Within AM05, B3 beryllium selenide (-2.25% biaxial strain in the (001) plane) is found to have a hole eff. mass (directional harmonic avg.) of 0.348 m0.